Computed values

Calculations on trigonal K₂Pa(PO₄)₂ (No. 147) with r2SCAN yield an energy above the hull (EAH) of 0.0 meV per atom, a cohesive energy of 5.71 eV per atom, a density of 3.69 g/cm^3 and an energy of formation including the spin-orbit interaction of -2.821 eV per atom.
With r²SCAN, against HSE06's band edges, we obtain for the Co_Sc defect in orthorhombic Sc₂S₃ (No. 70) a donor depth below E_c of 1.91 eV, an acceptor ionization energy of 1.18 eV and a deepest defect level measured from the nearest band edge of 0.82 eV.
Calculations on monoclinic Pt₂CuAl (No. 10) (uniaxial strain ∥ [001]: +2%) with MACE-MPA-0 (machine-learned potential) yield a strain-induced change in total energy of 2.464 meV per atom and a stress along the uniaxial loading direction (positive for tension) of 2.732 GPa.
Calculations on Ba2Ga7Sn (P-4m2) with r2SCAN yield an electron–phonon mass-enhancement parameter λ of 0.39, a share of the total EPC constant due to the three lowest-frequency phonon branches of 15 %, a superconducting T_c of 0.17 K, a T_c (anisotropic) of 0.18 K, a McMillan T_c of 0.20 K and a critical temperature T_c estimated with the Allen–Dynes equation of 0.20 K.